DFT results

[PBEsol+DMFT] intermetallic TiRuIrPt [#47]: Sommerfeld parameter γ = 9.324 mJ/(mol K²)
[PBEsol+DMFT] scandium manganese arsenide (Sc6MnAs2) [#189], (10-10) slab, 12.5 Å film: Sommerfeld parameter γ = 18.018 mJ/(mol K²)
[PBEsol+DMFT] PdSe2F [#20]: Sommerfeld parameter γ = 4.844 mJ/(mol K²)
[PBEsol+DMFT] intermetallic Y2PtPd3 [#166]: Sommerfeld parameter γ = 5.460 mJ/(mol K²)
[PBEsol+DMFT] (11-20)-oriented NiSiP2 surface [#156], 5.2 Å film: Sommerfeld parameter γ = 4.244 mJ/(mol K²)
[PBEsol+DMFT] intermetallic TiIrCuAl5 [#156]: Sommerfeld parameter γ = 6.616 mJ/(mol K²)
[PBEsol+DMFT] intermetallic ScCo [#221]: Sommerfeld parameter γ = 3.598 mJ/(mol K²); vs experiment: Sommerfeld coefficient = 2.96 mJ/(mol K²) (CsCl type)
[PBEsol+DMFT] intermetallic Nb3W5 [#229], -2.4% biaxial strain in the (001) plane: Sommerfeld parameter γ = 9.184 mJ/(mol K²)